Calculated properties

At the r²SCAN+rVV10 level, Sc2SiSe in I4_1/amd shows a total magnetic moment of 0.00 μB per formula unit.

According to r²SCAN, CaSn3 in Pm-3m has a total magnetic moment of 0.00 μB per formula unit.